Within GGA-PBE, MoAs in #194 is found to have a unit cell volume (Z = 4) of 131.1 Å³.
Within SevenNet-l3i5 (machine-learned potential), MnTe in #194 (remark: not the ground state) is found to have a unit cell volume (4 atoms) of 91.30 Å³.
Within SevenNet-l3i5 (machine-learned potential), K2AgOI in #123 is found to have a unit cell volume (Z = 1) of 140.7 Å³.
Mg5Cd2O7 in #139 was studied in SevenNet-0 (machine-learned potential), where its unit cell volume equals 310.1 Å³ and its number of formula units Z equals 2.
ordered ErP0.25Sb0.75 in #65 was studied in PET-OMat-S (machine-learned potential), where its unit cell volume (16 atoms) equals 436.1 Å³.
Within r²SCAN, Au3NbS2Se2 in #35 is found to have a unit cell volume of 427.1 Å³ and a number of atoms in the cell of 16.
FePt4Ni4 in I4/mmm was studied in PET-OMat-S (machine-learned potential), where its unit cell volume (18 atoms) equals 236.8 Å³ and its volume per atom equals 13.16 Å³.
CaSnO3 in #63 was studied in MACE-MPA-0 (machine-learned potential), where its unit cell volume equals 252.4 Å³ and its number of formula units Z equals 4.
Within PET-OMat-S (machine-learned potential), ZrGeSi in #15 is found to have a unit cell volume of 210.6 Å³ and a number of atoms in the cell of 12.
PuFeAl in #12 was studied in r²SCAN, where its unit cell volume equals 221.3 Å³, its number of atoms in the cell equals 12 and its volume per atom equals 18.44 Å³.
Within PET-MAD-S 1.6 (machine-learned potential), C54-TiSi2 is found to have a unit cell volume of 332.5 Å³ and a number of formula units Z of 8.
Within r²SCAN, orthorhombic SmTiO3 is found to have a unit cell volume of 238.6 Å³, a number of formula units Z of 4 and a volume per atom of 11.93 Å³.
La2Sn3 in #2 was studied in r²SCAN, where its unit cell volume equals 605.0 Å³ and its number of formula units Z equals 4.
Within GGA-PBEsol, Ti4PtPd in #123 is found to have a unit cell volume (Z = 1) of 93.24 Å³.
Mg2La2CuAgP4 in #8 was studied in HSE12, where its unit cell volume equals 427.7 Å³ and its number of formula units Z equals 2.
RhPt7 in Fm-3m was studied in PET-OMat-S (machine-learned potential), where its unit cell volume equals 493.8 Å³ and its number of formula units Z equals 4.
Within LDA, ordered YInGa1.5Al0.5N4 in #6 is found to have a unit cell volume (16 atoms) of 216.8 Å³.
Within r²SCAN, Sc3InHfN5 in #160 is found to have a unit cell volume (hexagonal axes) of 349.5 Å³, a number of formula units Z of 3 and a volume per atom of 11.65 Å³.
Within HSE, half-Heusler TmPtSb is found to have a unit cell volume (12 atoms) of 280.2 Å³.
HgAl2Te4 in I-4 was studied in r²SCAN, where its unit cell volume equals 461.0 Å³ and its number of formula units Z equals 2.
Within r²SCAN, Cu2SiS3 in Imm2 is found to have a unit cell volume (12 atoms) of 209.3 Å³.
Within PET-OMat-S+D3(BJ) (machine-learned potential), Ga8Se7S in #8 is found to have a unit cell volume of 771.7 Å³, a number of formula units Z of 2 and a volume per atom of 24.12 Å³.
cupromolybdite (Cu3Mo2O9) was studied in r²SCAN, where its unit cell volume (56 atoms) equals 775.6 Å³.
Within OFR2, ZrTaCSn in #156 is found to have a unit cell volume (Z = 4) of 264.8 Å³.
Within GGA-PBEsol, BeF2 in #82 is found to have a unit cell volume of 574.2 Å³ and a number of formula units Z of 10.
Within PET-OMAD-S (machine-learned potential), rock-salt BaO in Fm-3m is found to have a unit cell volume of 167.3 Å³ and a number of formula units Z of 4.
SnSiC2 in #8 was studied in GGA-PBE, where its unit cell volume equals 316.9 Å³, its number of formula units Z equals 6 and its volume per atom equals 13.20 Å³.
Within rev-vdW-DF2, Ti4RhAg in #123 is found to have a unit cell volume of 97.64 Å³ and a number of formula units Z of 1.
InGaAlN3 in #44 was studied in GGA-PBE, where its unit cell volume equals 153.4 Å³ and its number of atoms in the cell equals 12.
Within r²SCAN+D4, Ti2Nb4N3Cl4F2 in #12 is found to have a unit cell volume (30 atoms) of 437.1 Å³.
LuPaO4 in #166 was studied in HSE, where its unit cell volume (hexagonal axes) equals 227.0 Å³ and its number of formula units Z equals 3.
Within PBEsol+D3(BJ), LiInP in #164 is found to have a unit cell volume (6 atoms) of 119.1 Å³.